Compound	Space group	Functional	Relative contribution of phonon coherences to the lattice thermal conductivity at 300 K (BTE, r2SCAN+U) [%]	Average phonon linewidth-to-frequency ratio at 300 K from the Boltzmann transport equation with r2SCAN+U [%]
calcium vanadium oxide (Ca2V3O8)	C2/m	Boltzmann equation in r2SCAN+U+rVV10	8.69	3.13